* BaMg₃TiN₄ (Cm, No. 8), n-type carriers: HSE06 + spin-orbit coupling highest power factor over relaxation time (300 K) 17 ×10¹⁰ W/(m K² s), highest power factor over relaxation time (600 K) 42 ×10¹⁰ W/(m K² s), highest power factor over relaxation time (900 K) 60 ×10¹⁰ W/(m K² s)